chalcopyrite MgSiAs2 [I-42d] / GW (G₀W₀@r2SCAN) / photon energy at which the absorption coefficient reaches 10 μm⁻¹ 2.954 eV / reflectance R at λ = 589 nm 28.20 % / refractive index n (λ = 589 nm) 3.265 / optical constant k at λ = 589 nm 0.001 / refractive index n (λ = 193 nm) 1.777 / optical constant k at λ = 193 nm 2.441
Cu2AgSn [Fm-3m] / DFT (r2SCAN) / N_3d(EF) of Cu in states/(eV·Cu atom) 0.067 / N_4d(EF) of Ag in states/(eV·Ag atom) 0.045 / N_5s(EF) of Sn in states/(eV·Sn atom) 0.066 / N_5p(EF) of Sn in states/(eV·Sn atom) 0.40
NaAg2F3 [Pmmn] / DFT (r2SCAN) / c-axis electron effective mass 0.47 mₑ / me* along b 0.54 mₑ / effective mass of electrons along the crystallographic a axis 0.58 mₑ
BaPtSi3 [I4mm] / PBEsol + spin-orbit coupling / intraband plasma frequency Ωp 4.3 eV / rms Fermi velocity 0.63 ×10⁶ m/s / logarithmic moment ωln of the Eliashberg function 22 meV / ħω̄_2 27 meV / product λ⟨ω²⟩ of electron-phonon coupling strength and mean-square phonon energy 330 meV² / median phonon energy weighted by α²F(ω)/ω 25 meV